cubic MgZrPd2 (#225); rSCAN; electronic density of states near the Fermi level (within about 0.2 eV) 0.612 states/eV per atom; average electron speed at the Fermi level 5.412 10⁵ m/s
tetragonal AgCuAl6 (#123); OFR2; electronic density of states near the Fermi level (within about 0.2 eV) 0.357 states/eV per atom